Y<sub>4</sub>SeS<sub>2</sub> in R-3m was studied in DFT-r2SCAN, where its cell volume per atom equals 24.2 A^3/atom.
TaRh<sub>2</sub>Al in P4/mmm (uniaxial [110] strain of -1%) was studied in BEEF-vdW, where its cell volume per atom equals 14.8 A^3/atom.